Simulation summary

LiLuSi in F-43m by r2SCAN meta-GGA => unit cell volume 222.8 Å³, number of formula units Z 4, volume per atom 18.57 Å³
K2Ba4W2O11 in P1 by r2SCAN meta-GGA => volume of the conventional unit cell 329.7 Å³, number of atoms in the cell 19, volume per atom 17.35 Å³
Ga2SSeTe in Cm by PET-OMat-S+D3(BJ) (machine-learned potential) => volume of the unit cell 256.9 Å³, number of atoms in the cell 10
GeSi7 in R3 by PET-OMAD-S (machine-learned potential) => unit cell volume (hexagonal axes) 438.2 Å³, number of formula units Z 3
FeReF7 in C2/c by r²SCAN+U+rVV10 => volume of the unit cell 536.4 Å³, number of atoms in the cell 36, volume per atom 14.90 Å³
Hf3Si3N8 in R3 by PET-OMAD-S (machine-learned potential) => unit cell volume (hexagonal axes) 485.6 Å³, number of atoms in the cell 42
MgNb2O5 in Cmcm by DFT (PBEsol) => volume of the unit cell 450.7 Å³, number of atoms in the cell 32
GaAlAs2 in P3m1 by DFT-LDA => volume of the unit cell 179.4 Å³, number of formula units Z 2
xenon (Xe) in Im-3m by SCAN+rVV10 => conventional cell volume 117.0 Å³, number of atoms in the cell 2, volume per atom 58.49 Å³
Ba3SrPd2 in P-3m1 by DFT (PBEsol) => unit cell volume 501.7 Å³, number of formula units Z 2, volume per atom 41.81 Å³
CdHg4SSeTe3 in Cm by DFT (PBEsol) => volume of the unit cell 623.0 Å³, number of formula units Z 2
Zr6B2CS3 in C2/m by r2SCAN meta-GGA => volume of the unit cell (24 atoms) 388.6 Å³
H-type lanthanum disilicate in P-1 by r2SCAN meta-GGA => volume of the unit cell (Z = 4) 582.0 Å³
MoCr3Al2C2 in P3m1 by PET-OMat-S (machine-learned potential) => volume of the unit cell (8 atoms) 93.86 Å³
Hf2ZrN in Cmmm by r2SCAN meta-GGA => unit cell volume (Z = 2) 141.0 Å³
alpha-sodium ferrite by optPBE-vdW (remark: not the ground state) => volume of the conventional unit cell (hexagonal axes, 12 atoms) 131.1 Å³